Calculated properties

Task: estimate the r²SCAN shifted to the HSE06 gap + SOC result for Ca7H12At2 [P-6, #174].
Answer: no(589 nm) 2.26 and RI at 589 nm (along c) 2.21

Q: What does r2SCAN give for ZrMoZn [R-3m]?
A: The number of electrons in occupied 4d states per Zr atom is 3.2, the DOS-weighted average of E − EF over occupied Zr 4d states is -1.68 eV, the number of electrons in occupied 4d states per Mo atom is 5.4, the DOS-weighted average of E − EF over occupied Mo 4d states is -2.23 eV, the number of electrons in occupied 3d states per Zn atom is 9.9 and the DOS-weighted average of E − EF over occupied Zn 3d states is -7.29 eV.

Task: estimate the r2SCAN result for SrIrSi [P213].
Answer: orbital-resolved DOS at EF for Sr 4d (eV⁻¹ per Sr atom) 0.51, orbital-resolved DOS at EF for Ir 5d (eV⁻¹ per Ir atom) 0.61 and orbital-resolved DOS at EF for Si 3p (eV⁻¹ per Si atom) 0.68

Q: What does PBEsol give for ScBiSe3 [P2_1/m, #11]?
A: The lowest zone-center optical phonon frequency (negative if imaginary) is 34.26 cm^-1.

Q: What does r2SCAN give for RhPaTiO6 [P4_2nm, #102]?
A: The theoretical lowest direct bandgap including spin-orbit interaction is 1.20 eV.

Q: What does PET-MAD-S 1.6 (machine-learned potential) give for AgAlSSe [I212121]?
A: The lowest zone-center optical phonon frequency (negative if imaginary) is 13.33 cm^-1.

Q: What does r²SCAN+rVV10 give for Ag(100) grown on LaCuO2(11-20), lattice match 3?
A: The shortest distance across the interface is 2.53 Å and the interfacial dipole is 1.67 eV.

Task: estimate the r2SCAN result for γ-Ca2SiO4 [Pnma].
Answer: one-dimensional rms displacement of Ca atoms at 0 K 0.047 Å, one-dimensional rms displacement of Si atoms at 0 K 0.042 Å and one-dimensional rms displacement of O atoms at 0 K 0.056 Å